First-principles data

| Formula | Space group | measured | Functional | Energy of formation [eV/atom] |
|---|---|---|---|---|
| Ru3HfDy2 | No. 123 | - | DFT (PBEsol) | -0.44 |
| Rh2CaO6 | No. 162 | - | DFT (PBEsol) | -1.24 |
| GeO2 | C2/c | GeO2 (phase not stated): formation enthalpy = -536.8 kJ/mol, or -1.855 eV/atom (298 K) | HSE06 hybrid DFT | -1.68 |
| Zn5Zr3 | No. 65 | - | r2SCAN meta-GGA | -0.26 |
| Sn3Zr2SSe9 | P3m1 | - | rev-vdW-DF2 | -0.76 |
| C12H8CoN4 | No. 15 | - | r2SCAN+rVV10 | 0.08 |
| CrCl3 | No. 12 | formation enthalpy = -570.3 kJ/mol, or -1.478 eV/atom (monoclinic, 298 K) | DFT (PBE) | -1.19 |
| ZrCrY2O6 | No. 14 | - | r2SCAN meta-GGA | -3.34 |
| MgSiAs2 | No. 33 | - | r2SCAN meta-GGA | -0.42 |
| Ta4Si | No. 13 | - | r2SCAN meta-GGA | -0.33 |
| V2La2C3 | No. 12 | - | GAM | 0.19 |
| Pt2La6C | No. 14 | - | r2SCAN meta-GGA | -0.67 |